Compound; Symmetry; Theory; Result
Ca2Pd3GaSi4; P-4m2; r²SCAN; "Pd–Si nearest-neighbor distance 2.41 Å; Ga–Si nearest-neighbor distance 2.53 Å; Ca–Si nearest-neighbor distance 3.13 Å"
tetragonal Br6 Cs2 Hg1 Se1; I4/mmm; r²SCAN+rVV10; "Hg–Br nearest-neighbor distance 2.50 Å; Se–Br nearest-neighbor distance 2.58 Å; Cs–Br nearest-neighbor distance 3.97 Å"